Calculated properties

Within r2SCAN meta-GGA, Ag2ZnGeS2Te2 [Fmm2, no. 42] (using the Ag2ZnSnS2Te2 cell parameters) is found to have a lowest zone-center optical phonon frequency (negative if imaginary) of 33.81 cm-1.

As measured, unstrained Al4CO4 (orthorhombic) has a refractive index of 1.985 (at 589 nm, least principal value). Within DFT (PBEsol), Al4CO4 [Cmc21, no. 36] (+2% uniaxial deformation along [010]) is found to have a lowest zone-center optical phonon frequency (negative if imaginary) of 147.9 cm-1, a mean electronic dielectric constant ε∞ of 3.349 and a directionally averaged long-wavelength refractive index of 1.830.

Within r2SCAN meta-GGA, Sr2RuBO6 [Fm-3m, no. 225] (remark: not the ground state) is found to have a lowest zone-center optical phonon frequency (negative if imaginary) of -650.5 cm-1.

Within DFT (PBEsol), Pd3NiSi2 [P-4m2, no. 115] is found to have a lowest zone-center optical phonon frequency (negative if imaginary) of 116.1 cm-1.

MgZnO2 [P-6m2, no. 187] (pressure: 3 GPa) was studied in DFT (PBEsol), where its lowest zone-center optical phonon frequency (negative if imaginary) equals 198.8 cm-1, its lattice thermal conductivity at room temperature, averaged over x, y and z equals 31.53 W m⁻¹ K⁻¹, its phonon thermal conductivity κph in the plane normal to c at room temperature equals 25.25 W m⁻¹ K⁻¹, its c-axis lattice thermal conductivity at room temperature equals 44.09 W m⁻¹ K⁻¹ and its κl,avg (300 K, no isotope scattering) equals 32.98 W m⁻¹ K⁻¹.

CdZn3SeTe3 [Amm2, no. 38] was studied in DFT (PBEsol), where its lowest zone-center optical phonon frequency (negative if imaginary) equals 28.00 cm-1, its lattice thermal conductivity at room temperature, averaged over x, y and z equals 4.359 W m⁻¹ K⁻¹ and its κl,avg (300 K, no isotope scattering) equals 4.460 W m⁻¹ K⁻¹.

Mg2SeTe [P4/mmm] was studied in DFT (PBEsol), where its lowest zone-center optical phonon frequency (negative if imaginary) equals 36.66 cm-1.

NbIrCo [P63/mmc, no. 194] (pressure: 4 GPa) was studied in r2SCAN meta-GGA, where its lowest zone-center optical phonon frequency (negative if imaginary) equals 115.2 cm-1.

Within PET-MAD-S 1.6 (machine-learned potential), Al6PAs5 [C222, no. 21] is found to have a lowest zone-center optical phonon frequency (negative if imaginary) of 97.06 cm-1, a lattice thermal conductivity at room temperature, averaged over x, y and z of 52.00 W m⁻¹ K⁻¹ and a κl,avg (300 K, no isotope scattering) of 52.00 W m⁻¹ K⁻¹.

Al6WO12 [R-3, no. 148] (pressure: 4 GPa) was studied in DFT (PBEsol), where its lowest zone-center optical phonon frequency (negative if imaginary) equals 190.2 cm-1, its mean electronic dielectric constant ε∞ equals 4.287, its directionally averaged long-wavelength refractive index equals 2.070 and its optical birefringence (extraordinary minus ordinary) equals -0.040.

Within r2SCAN+D3(BJ), Ti4N4At3Br [Fmm2, no. 42] is found to have a lowest zone-center optical phonon frequency (negative if imaginary) of 42.39 cm-1.

Within PET-MAD-S 1.6 (machine-learned potential), Cd3BeS2Te2 [Pmm2, no. 25] is found to have a lowest zone-center optical phonon frequency (negative if imaginary) of 29.42 cm-1.

Within DFT (PBEsol), SrMgZnGa2 [I-4m2, no. 119] (pressure: 4 GPa) is found to have a lowest zone-center optical phonon frequency (negative if imaginary) of 98.79 cm-1.

Sr2BaAl [P4mm] was studied in HSE06 hybrid DFT, where its lowest zone-center optical phonon frequency (negative if imaginary) equals 50.73 cm-1.

Hf2N2Se [P63/mmc, no. 194] (-0.75% (0001) biaxial strain) was studied in HSE06 hybrid DFT, where its lowest zone-center optical phonon frequency (negative if imaginary) equals 52.12 cm-1.

MgHgTe2 [P3m1, no. 156] (pressure: 1 GPa) was studied in DFT (PBEsol), where its lowest zone-center optical phonon frequency (negative if imaginary) equals 22.33 cm-1, its lattice thermal conductivity at room temperature, averaged over x, y and z equals 1.598 W m⁻¹ K⁻¹, its phonon thermal conductivity κph in the plane normal to c at room temperature equals 1.780 W m⁻¹ K⁻¹, its c-axis lattice thermal conductivity at room temperature equals 1.234 W m⁻¹ K⁻¹ and its κl,avg (300 K, no isotope scattering) equals 1.606 W m⁻¹ K⁻¹.